Simulation summary

Compound & Theory & Remark & VBO (first layer relative to the second layer) [eV] \\
\hline
AlN/Al$_{0.5}$Ga$_{0.5}$N interface, (0001) orientation, at the in-plane lattice constant of Al$_{0.8125}$Ga$_{0.1875}$N & HSE06 + spin-orbit coupling & this method failed a lab check: barrier for holes & -0.375 \\
β-Al$_{0.5}$In$_{0.25}$Ga$_{1.25}$O$_3$/β-Al$_{0.75}$In$_{0.25}$GaO$_3$ interface, ($\bar{2}$01) orientation, at the in-plane lattice constant of β-Ga$_2$O$_3$ & a dielectric-dependent hybrid + spin-orbit coupling & this method failed a lab check: barrier for holes & 0.103 \\